CsCu2F5 [P21/c] was studied in r2SCAN, where its magnetic moment per atom equals 0.00 μB per atom.

Within r2SCAN, BaMg3ZnTe5 [P213] is found to have a magnetic moment per atom of 0.00 μB per atom.